Task: estimate the DFT (r2SCAN) result for the Mg-Pd-Au compound MgPd₅Au₂ (I4/mmm).
Answer: D(EF) 0.55 per eV per atom

Q: What does derived from G₀W₀@HSE06 give for Na₁₅Sn₄ReO₁₈F₂ (P-1)?
A: The band gap increase from HSE06 to G0W0 is 1.33 eV.

Q: What does r²SCAN+rVV10 give for LiUI₄Cl₂ (C2)?
A: The mean atomic volume is 36.4 A^3/atom.

Q: What does DFT (r2SCAN) give for Au3SiBi (Pmn21)?
A: The real part ε1 of the complex permittivity for 633 nm light is -3.6 and the ε″(633 nm) is 27.

Q: What does DFT (r2SCAN) give for Au2SnGe (R-3m)?
A: The reflection dip wavelength λ_dip is 600 nm and the reflectance at the dip is 79 %.

Q: What does QSGW give for Si2CN4 (Aea2)?
A: The computed energy band gap is 7.64 eV.

Q: What does HSEsol give for RbInO₂ (rubidium indium oxide) (R3m)?
A: The computed energy band gap is 3.75 eV.

Task: estimate the DFT (r2SCAN) result for InSnO₂ (indium tin oxide) (R-3m).
Answer: ρλ along the worst axis 166 ×10⁻¹⁶ Ω m²

Q: What does r²SCAN+rVV10 shifted to the HSE06 gap give for BaMg₂As₂ (barium magnesium arsenide) (I4/mmm)?
A: The computed absorption onset energy minus bandgap is 0.92 eV, the direct absorption edge (α = 10 μm⁻¹) is 2.66 eV, the direct-transition absorption coefficient α(589 nm) is 4.1 per μm and the η_max of an ideal 0.5 μm thick solar cell (direct transitions only) is 10.9 %.

Task: estimate the r²SCAN with HSE06 band edges result for an O-site vacancy in natrotantite (Na₂Ta₄O₁₁) (at (0.03, 0.28, 0.53), Wyckoff 36f) (remark: further charges may be stable).
Answer: zero-phonon line (ZPL) for hole capture at q = +1 4.12 eV, lattice relaxation energy for hole capture by the +1 charge state 1.13 eV, mean phonon energy of the q → q + 1 hole-capture transition with q = +1 56 meV, HR factor S, lower limit (h⁺ capture, charge state +1) 20.0, ΔEb (classical, nonradiative hole capture, q = +1) 1.99 eV and vertical emission energy for radiative hole capture by the +1 state 2.99 eV

Q: What does hybrid DFT (HSE06) give for the (01-18) surface of CdInSbTe (R3m) (ending in CdInSbTe over CdInSbTe, from the bulk band edges)?
A: The surface electron affinity χ is 4.26 eV.

Task: estimate the PET-MAD-S 1.6 (machine-learned potential) result for BeZnSeTe (Pmm2) (+2.4% uniaxial strain along [001]).
Answer: directionally averaged lattice thermal conductivity κL at 300 K 18.42 W/(m K) and direction-averaged lattice contribution to the thermal conductivity at 300 K with every element isotopically pure 19.97 W/(m K)